{"compound": "alumina", "system": "interstitial N (N_{i}) diffusion, θ-phase, q = -1", "method": "r2SCAN", "remark": "this method missed its lab check", "migration energy along the [0 1 0] direction [eV]": 0.91}
{"compound": "silicon carbide", "system": "interstitial W (W_{i}) diffusion, 4H, q = 0", "method": "CCSD(T) embedded in RPA+", "remark": "this method missed its lab check", "migration energy barrier Em within the (0 0 1) plane [eV]": 3.44}
{"compound": "calcium ferrite-type CaAl2O4", "space_group": "Pnma", "system": "O migration by the vacancy mechanism, charge: -2, path: the easiest", "method": "r²SCAN on a learned potential's paths", "E_mig [eV]": 0.92}
{"compound": "scandium oxide", "system": "O vacancy (Va_{O}) diffusion, bixbyite, q = +2", "method": "HSE06", "remark": "not checked against measurements", "Em (third-shortest jump, 2.84 Å) [eV]": 0.67}
{"compound": "lanthanum aluminate", "space_group": "R-3c", "system": "interstitial Cu (Cu_{i}) diffusion, rhombohedral, q = +1", "method": "r2SCAN", "migration barrier in all three dimensions [eV]": 1.08}
{"compound": "β-lithium orthotantalate", "system": "Li vacancy (Va_{Li}) diffusion, ion charge: 1, path: the easiest", "method": "r²SCAN on a learned potential's paths", "E_mig [eV]": 0.48}
{"compound": "zinc oxide", "system": "interstitial Mo (Mo_{i}) diffusion, q = +4, unpaired electrons: 2", "method": "r2SCAN", "remark": "In r2SCAN a form with the displaced host atom further from the guest, or the host further rearranged, lies up to 0.8 eV below the lowest compact form; this method missed its lab check", "migration energy barrier Em within the (0 0 1) plane [eV]": 1.06}
{"compound": "C", "space_group": "Fd-3m", "system": "As migration by the interstitial mechanism, diamond-cubic, charge -1", "method": "r2SCAN", "remark": "The program warned of excitonic_instability at the lowest form or on the highest hop, so an electronic state may not be the lowest; At the highest saddle the closed shell isn't the lowest electronic state; If the spin changes on the way, to 2 unpaired electrons, the barrier in r2SCAN could be as low as 7.31 eV; If the spin changes on the way, to 2 unpaired electrons, the barrier in HSE06 could be as low as 7.57 eV", "migration barrier in all three dimensions [eV]": 8.02}